Computed values

GdFe4B (P6/mmm) by r2SCAN -> mean Bader atomic volume of gadolinium 16.3 Å3, mean Bader atomic volume of iron 13.3 Å3, mean Bader atomic volume of boron 9.8 Å3
C4H14ClErO9 (C2/c) by r2SCAN+rVV10 -> elastic shear modulus 15.3 GPa, elastic modulus (E) 39.9 GPa, Poisson ratio (ν) 0.30, mass per unit volume 2.54 g/cm3, bulk modulus of elasticity 30.4 GPa, A^U 2.4
Ba3Sc(CO3)F7 (Cmcm), negative charge carriers (e⁻) by HSE06+SOC (remark: The electrons are so heavy that they may hop rather than move in bands, which the calculation assumes) -> Seebeck coefficient at 600 K and a carrier concentration of 1e+18 cm⁻³ -790 μV K⁻¹, Seebeck coefficient at 600 K and a carrier concentration of 1e+19 cm⁻³ -592 μV K⁻¹, Seebeck coefficient at 600 K and a carrier concentration of 1e+20 cm⁻³ -393 μV K⁻¹, Seebeck coefficient at 600 K and a carrier concentration of 1e+21 cm⁻³ -192 μV K⁻¹
Na5SnP3 (P21/c) by r2SCAN (remark: without LO-TO splitting) -> highest Γ-point phonon frequency 324 cm^-1